First-principles data

r²SCAN run on La2Ag2Al3 [C2/m] finished: real part of the dielectric constant at a wavelength of 633 nm = -3.5, ε″(633 nm) = 20
r2SCAN with HSE06 band edges run on film of crystalline Ti3ZrC4 on a-ZrO2 (remark: a learned potential made the glass; doubtful) finished: ΦBp = 3.32 eV
r2SCAN+rVV10 and r2SCAN run on Sn2OF2 [C2/m] finished: centre wavenumber of the strongest Raman band = 208 cm^-1, percent of the area under the Raman spectrum due to the strongest band = 22, absolute Raman scattering efficiency of the strongest line = 490 ×10⁻⁹ per cm per sr, Raman scattering efficiency dS/dΩ summed over all modes = 2200 ×10⁻⁹ per cm per sr, Tr(ε∞)/3 = 4.52
r2SCAN+U run on Na3PuO4(OH)2 [Fdd2] finished: Pu 6d PDOS per atom integrated over occupied states = 1.7, occupied Pu 6d band center relative to the valence band maximum = -3.06 eV, Pu 5f PDOS per atom integrated over occupied states = 4.8, occupied Pu 5f band center relative to the valence band maximum = -1.56 eV, O 2p PDOS per atom integrated over occupied states = 4.7, occupied O 2p band center relative to the valence band maximum = -1.90 eV
r2SCAN+D3(BJ) run on InAlS2Se [Cmc21], +1.5% biaxial strain in the (010) plane finished: computed lowest direct bandgap = 2.069 eV
derived from HSE06 and from an estimate of the branch point (r2SCAN) run on CaZn2P2 [P-3m1] finished: shifted branch point energy EBP measured from the valence band edge = 0.376 eV
HSE run on Ac5Ge8 [Fdd2] finished: density = 7.82 g/cm3, energy above the convex hull of competing phases = -20 meV/atom
r²SCAN run on RuAl5 [I4/mcm] finished: Ru 4d PDOS per atom integrated over occupied states = 7.7, centroid of the occupied Ru 4d PDOS (EF = 0) = -2.68 eV, Al 3p PDOS per atom integrated over occupied states = 2.0, centroid of the occupied Al 3p PDOS (EF = 0) = -3.59 eV
r2SCAN+U run on Mn3Cr2Si3O12 [Ia-3d] finished: highest phonon frequency ω_max = 1013 cm^-1, average phonon frequency ⟨ω⟩ = 443 cm^-1, first-moment Debye temperature = 849 K, widest phononic band gap = 170 cm^-1, zero-point energy = 82.3 meV/atom, specific isochoric heat capacity cv at T = 298 K = 0.630 J/g·K
r²SCAN run on tricopper silicide(010) [Pmmn], half a layer of Cu termination above CuSi finished: direction-averaged surface stress (tensile positive) = 1.0 N/m
r2SCAN+U run on La2MgNiO6 [R-3] finished: incompressibility = 168 GPa
GGA-PBEsol run on BaSbO3 [C2/m], constrained to the BaBiO3 lattice finished: frequency of the lowest Γ-point optical mode (negative values denote imaginary frequencies) = 33.98 cm^-1
r2SCAN with HSE06 band edges run on BaMoO4 [P21/m], Co on Mo's site, in the growth that favours it most finished: E_form (EF at midgap) = 2.90 eV
r²SCAN run on Ca2Cu3AuGe4 [P-4m2] finished: Cu 3d PDOS per atom integrated over occupied states = 9.7, centroid of the occupied Cu 3d PDOS (EF = 0) = -3.43 eV, Au 5d PDOS per atom integrated over occupied states = 9.6, centroid of the occupied Au 5d PDOS (EF = 0) = -5.31 eV, Ge 4s PDOS per atom integrated over occupied states = 1.6, centroid of the occupied Ge 4s PDOS (EF = 0) = -8.62 eV
r2SCAN+D3(BJ) run on titanium(IV) sulfide [C2/m], isolated sheet, 4 monolayers finished: energy of cleavage = 0.45 J m-2
r²SCAN run on CaLaAgGe [F-43m] finished: imaginary part of the dielectric constant due to interband transitions at 3 eV = 8.5, imaginary part of the dielectric constant due to interband transitions at 5 eV = 6.9